Calculated properties

| Formula | Symmetry | Case | Theory | Remark | Result |
|---|---|---|---|---|---|
| orthorhombic Na2Ga2SeTe3 | Fmm2 | under biaxial strain of +1.2% in the (010) plane | DFT-PBEsol | - | conduction-band effective mass 0.24 m₀ |
| hexagonal SrZn5 | P6/mmm | V_Zn^× defect, 2c site (1/3, 2/3, 0), Zn-rich conditions | DFT (r2SCAN) | - | formation energy before geometry optimization 0.90 eV |
| TaO2(110)/CaAgP(10-10) | - | - | r2SCAN+rVV10 | this method failed a lab check: work of separation | W_sep 2.15 J m-2 |
| triclinic Mg2Cr3O8 | P-1 | - | r2SCAN+U | - | first-neighbor distance r(Cr–O) 1.78 Å; first-neighbor distance r(Mg–O) 2.00 Å |
| trigonal CoPd3Al6 | P3m1 | - | DFT (r2SCAN) | - | volume per atom 15 Å³ per atom |
| Sc3Zn2Ga | P4/mmm | - | DFT (r2SCAN) | - | crystallographic density Dx 5.016 g/cc; mean nearest-neighbour distance 2.881 Å; unit-cell parameter a 3.329 Å; c 10.02 Å; ⟨dNN⟩ (Ga site, 14-fold coordination) 3.089 Å |
| Cs2HgClBr3 | Immm | - | DFT-PBEsol | - | softest optical mode frequency at q = 0 (negative if unstable) 29.07 cm⁻¹; mean high-frequency relative permittivity 3.800; n_avg (long-wavelength limit, mean over directions) 1.950 |
| tetragonal La2MgRh3P4 | P-4m2 | - | DFT (r2SCAN) | - | calculated energy gap 0.0 eV |